compound & space group & case & functional & remark & result \\
\hline
Im-3m V(110) on I4/mmm Sr4P2O(001), fit 2 & - & - & r2SCAN+rVV10 with HSE06 band edges & this method failed a lab check: a barrier's change between two metals on one substrate & ΦBn -0.127 eV; ΦBp 2.03 eV \\
PtSe2 & R-3m & negative charge carriers (e⁻) & r2SCAN + spin-orbit coupling & The undoped crystal's own electrons and holes change the coefficient by 10 μV/K or more up to 10¹⁸ per cm³ at 300 K, up to 10²⁰ at 600 K and up to 10²⁰ at 900 K, and the second set's often at heavier doping and lower temperature too. Those values hang on the gap, and on giving electrons and holes the same relaxation time. r2SCAN usually makes a gap too narrow. HSE06 gives these bands a gap of 0.46 eV & thermoelectric power at 600 K and a carrier density of 1e+18 cm⁻³ -160 μV K⁻¹; thermoelectric power at 600 K and a carrier density of 1e+19 cm⁻³ -208 μV K⁻¹; thermoelectric power at 600 K and a carrier density of 1e+20 cm⁻³ -265 μV K⁻¹; thermoelectric power at 600 K and a carrier density of 1e+21 cm⁻³ -118 μV K⁻¹ \\
Sc2Te3 & C2/m & - & r2SCAN + spin-orbit coupling & The undoped crystal's own electrons and holes change the coefficient by 10 μV/K or more up to 10¹⁹ per cm³ at 300 K, up to 10²⁰ at 600 K and up to 10²⁰ at 900 K, and the second set's often at heavier doping and lower temperature too. Those values, of which some even have their sign reversed, hang on the overlap, and on giving electrons and holes the same relaxation time. r2SCAN can close a real gap. HSE06 gives these bands a gap of 0.22 eV & undoped conductivity σ divided by scattering time τ at 300 K 3.1 ×10¹⁸ per Ω m s; undoped conductivity σ divided by scattering time τ at 600 K 6.2 ×10¹⁸ per Ω m s; undoped conductivity σ divided by scattering time τ at 900 K 10 ×10¹⁸ per Ω m s \\
Mg2HfRh4Sn & P4/mmm & - & r2SCAN meta-GGA & - & 5p orbital population per Sn atom (occupied states) 3.0; occupied Sn 5p band center relative to the Fermi level -4.26 eV \\
YIn3O6 & P31m & - & r2SCAN meta-GGA & - & net magnetization 0.00 μB per atom \\
ordered ScHf0.5Ti0.5As2 & P2/m & - & r2SCAN meta-GGA & metallic, and in good metals electrons carry most of the heat & K/μ 1.49; vl 5.42 km s⁻¹; transverse acoustic velocity 3.23 km s⁻¹; average sound velocity 3.57 km s⁻¹; Debye temperature TD 395 K; minimum phonon thermal conductivity 0.91 W/mK \\
FeGeOSe & P212121 & - & r2SCAN meta-GGA & - & Néel point 193 K; magnetic transition temperature (MFA) 320 K; Curie–Weiss temperature -426 K; magnon bandwidth W 46 meV; maximum magnon velocity 19 km s⁻¹; minimum spin-wave velocity 11 km s⁻¹ \\
Ti2Ge & P-62m & - & r2SCAN meta-GGA & metallic, and in good metals electrons carry most of the heat & electronic part of the thermal conductivity at 300 K derived from the electrical resistivity via the W–F law 20 W/mK; K/μ 1.74; vl 6.59 km s⁻¹; transverse acoustic velocity 3.76 km s⁻¹; average sound velocity 4.17 km s⁻¹; Debye temperature TD 491 K; minimum phonon thermal conductivity 1.2 W/mK \\
ordered Mg0.25Hg0.5Zn0.25Te & R3m & - & PET-OMAD-S (machine-learned potential) & - & bulk modulus 41 GPa \\
C16H17IN2O3 & P-1 & - & HSE06 hybrid DFT & - & theoretical minimum direct energy gap 4.19 eV; theoretical electronic band gap Eg with SOC included 4.16 eV; theoretical smallest direct gap including spin–orbit coupling (SOC) 4.16 eV \\
Sr2CaTe3 & Immm & at a temperature of 600 K & r2SCAN+rVV10 & - & lattice thermal conductivity along the a axis 3.2 W/mK; b-axis lattice thermal conductivity 3.6 W/mK; lattice thermal conductivity along [001] 3.0 W/mK \\
Pd2NiAu & R-3m & - & DFT (PBEsol) & - & lowest optical-branch frequency at the BZ center (negative for an imaginary mode) 59.08 cm^-1 \\
Zn3SeS2 & Cc & Se on Zn's site, site 4a at 0.02 0.41 0.01 & DD-RSH-CAM & - & (+2/+1) thermodynamic transition level above the valence band edge 0.54 eV; (+2/+1) thermodynamic transition level below the conduction band edge 3.11 eV; (+1/0) thermodynamic transition level above the valence band edge 1.18 eV; (+1/0) thermodynamic transition level below the conduction band edge 2.47 eV; (0/-1) thermodynamic transition level above the valence band edge 2.44 eV; (0/-1) thermodynamic transition level below the conduction band edge 1.21 eV \\
Sc3InGa2 & P4/mmm & - & r2SCAN meta-GGA & - & 3d orbital population per Sc atom (occupied states) 1.9; occupied Sc 3d band center relative to the Fermi level -1.70 eV; 5s orbital population per In atom (occupied states) 1.1; occupied In 5s band center relative to the Fermi level -5.94 eV; 5p orbital population per In atom (occupied states) 2.4; occupied In 5p band center relative to the Fermi level -2.65 eV \\
Zr2Co3Ga4 & Fmmm & - & r2SCAN meta-GGA & - & ρλ figure of merit along the worst transport axis 30.4 ×10⁻¹⁶ Ω m² \\
Ir3Cu & Pmmm & - & HSE06 hybrid DFT & - & ΔEf 0.12 eV atom⁻¹ \\